HSE06 gives mawsonite (Cu6Fe2SnS8) (remark: not the ground state) a total spin moment per formula unit of 8.04 μB. r²SCAN+rVV10 gives Rb2NbI5Cl (space group I4mm) a magnetic moment per formula unit of 0.00 μB. PBE+U predicts that Fe3NiTi2O8 (space group C2/c) (remark: another spin order may be lower) has a net magnetic moment of 2.00 μB per formula unit. r²SCAN predicts that Na2MnSn (space group P6/mmm) has a total spin moment per formula unit of 0.00 μB. r²SCAN predicts that Sn(SeO3)2 (space group Pa-3) has a magnetic moment per formula unit of 0.00 μB. r²SCAN+D4 predicts that Er4Sb3Te (space group Pmmm) (remark: 4f moments left out) has a net moment of 0.00 μB per formula unit. r²SCAN+rVV10 predicts that RbOsO4 (space group Pbcn) has a magnetic moment per formula unit of 0.00 μB. PBEsol gives AuMn (space group Pm-3m) (remark: not the ground state) a total magnetic moment of 4.03 μB per formula unit.